First-principles data

Ru4YCa (No. 216) / r2SCAN / distance to the convex hull 59 meV/atom / cohesive energy per atom 5.33 eV per atom / density of states at the Fermi energy 0.92 per eV per atom / bare Sommerfeld coefficient 12.96 mJ/(mol K²) / volumetric mass density 8.26 g/cm³
Au4AgBa8 (No. 12) / r2SCAN / distance to the convex hull 58 meV/atom / cohesive energy per atom 3.02 eV per atom / density of states at the Fermi energy 0.90 per eV per atom / bare Sommerfeld coefficient 27.6 mJ/(mol K²) / volumetric mass density 6.01 g/cm³ / heat of formation with spin-orbit effects included -0.492 eV per atom
SnCo5La12 (No. 71) / r2SCAN / distance to the convex hull 42 meV/atom / cohesive energy per atom 4.25 eV per atom / density of states at the Fermi energy 0.67 per eV per atom / bare Sommerfeld coefficient 28.4 mJ/(mol K²) / volumetric mass density 6.81 g/cm³ / heat of formation with spin-orbit effects included -0.136 eV per atom
Sc9Sn3C2 (P-3m1) / r2SCAN / distance to the convex hull 25 meV/atom / cohesive energy per atom 5.14 eV per atom / density of states at the Fermi energy 0.69 per eV per atom / bare Sommerfeld coefficient 22.7 mJ/(mol K²) / volumetric mass density 4.68 g/cm³ / heat of formation with spin-orbit effects included -0.762 eV per atom
GaNiFeV (No. 119) / r2SCAN / distance to the convex hull 38 meV/atom / cohesive energy per atom 4.45 eV per atom / density of states at the Fermi energy 0.64 per eV per atom / bare Sommerfeld coefficient 6.04 mJ/(mol K²) / volumetric mass density 8.13 g/cm³
Ru3ZrSc2Si3 (No. 38) / r2SCAN / distance to the convex hull 2 meV/atom / cohesive energy per atom 6.16 eV per atom / density of states at the Fermi energy 0.28 per eV per atom / bare Sommerfeld coefficient 5.85 mJ/(mol K²) / volumetric mass density 6.75 g/cm³
GaZn3Sr2Ge4 (No. 115) / r2SCAN / distance to the convex hull 19 meV/atom / cohesive energy per atom 3.04 eV per atom / density of states at the Fermi energy 0.16 per eV per atom / bare Sommerfeld coefficient 3.7 mJ/(mol K²) / volumetric mass density 5.89 g/cm³
SnIn2Pd4Ca (No. 166) / r2SCAN / distance to the convex hull 75 meV/atom / cohesive energy per atom 3.93 eV per atom / density of states at the Fermi energy 0.34 per eV per atom / bare Sommerfeld coefficient 6.32 mJ/(mol K²) / volumetric mass density 9.17 g/cm³ / heat of formation with spin-orbit effects included -0.603 eV per atom